DFT results

formula; space group; theory; remark; total magnetic moment per atom [μB per atom]
Ti6In2N; I4/mmm, No. 139; DFT-r2SCAN; the magnetic order is undecided; 0.31
La2MnIr4As3; P-4m2; MGGAC; not the ground state; 0.39
LaMg2MnGaP4; P21/m; r²SCAN+rVV10; -; 0.00
Sc4ZrN2; Imm2, No. 44; DFT-r2SCAN; -; 0.16
hexagonal ZnS; -; r²SCAN+rVV10; -; 0.00
ordered Sn0.5Ge0.5O; P4mm, No. 99; DFT-r2SCAN; -; 0.00
La2(SeO3)3; Cc, No. 9; DFT-r2SCAN; -; 0.00
Li3Pr4InMo8O32; C2, No. 5; r²SCANh; 4f moments left out; 0.00
Sr3Fe2MoO9; P21/c, No. 14; r²SCAN+U; -; 0.00
Tl2NiCl5; P4/mmm, No. 123; r²SCAN+U+rVV10; -; 0.00
La22EuThCu24Bi32; I-4; r²SCAN+rVV10; the magnetic order is undecided; 0.09
MgCoRhSi; F-43m; DFT-r2SCAN; -; 0.00
RbCr2Se4; C2/m, No. 12; r²SCAN+rVV10; -; 0.76
WNi7; Fm-3m, No. 225; DFT-PBEsol; doubtful; 0.10
La5V2O12; C2, No. 5; r²SCAN+U; -; 0.05
SrWN3; P21/c, No. 14; DFT-r2SCAN; -; 0.00